Simulation summary

| Formula | Symmetry | System | Theory | Remark | Result |
|---|---|---|---|---|---|
| rhombohedral ordered Na₀.₅Li₀.₅PdF₃ | R3 | - | r2SCAN meta-GGA | - | energy above the convex hull 31 meV per atom; energy of cohesion 3.67 eV atom⁻¹; density 4.67 g/cm^3 |
| tetragonal CrTaC₂(110) surface | P4/mmm | 6.5 Å thin film | v2-sregTM | doubtful | magnetic moment per atom 0.4 μ_B/atom |
| monoclinic Sc₄GeSbSe₂ | P2/m | - | r2SCAN meta-GGA | - | G-modulus 50.3 GPa; elastic modulus 124 GPa; Poisson coefficient 0.24; density 5.03 g/cm^3; bulk modulus −V(∂P/∂V) 78.1 GPa; universal elastic anisotropy index 0.39 |
| tetragonal Cu₁₀ZnFe₄Sn₅S₂₀ | I-42m | - | r2SCAN shifted to the HSE06 gap | - | calculated optical absorption onset relative to Eg 0.05 eV; direct absorption edge (α = 10 μm⁻¹) 1.92 eV; direct-transition absorption coefficient α(589 nm) 16 per μm; ideal solar cell efficiency for a 0.5 μm thick absorber with direct absorption only 30.8 % |
| tetragonal PrNi₉Si₂ | I4₁/amd | - | r2SCAN meta-GGA | - | average volume per atom 12 Å^3/atom |
| AgGaGeSe4 | I-4 | holes | r2SCAN + SOC | - | absolute Seebeck coefficient S(T = 600 K) at doping level N = 1e+18 cm⁻³ 768 uV/K; absolute Seebeck coefficient S(T = 600 K) at doping level N = 1e+19 cm⁻³ 570 uV/K; absolute Seebeck coefficient S(T = 600 K) at doping level N = 1e+20 cm⁻³ 373 uV/K; absolute Seebeck coefficient S(T = 600 K) at doping level N = 1e+21 cm⁻³ 182 uV/K |
| K2GeF6 | P-3m1 | As on Ge's site | r2SCAN with HSE06 band edges | further charges may be stable | (+/-) defect level above the top of the valence band 5.60 eV; (+/-) defect level below the bottom of the conduction band 3.14 eV |
| triclinic SrZnSn(PO₄)₂ | P-1 | point defect In_Sn | HSE06 hybrid DFT | - | (+/-) defect level above the top of the valence band 2.20 eV; (+/-) defect level below the bottom of the conduction band 2.32 eV |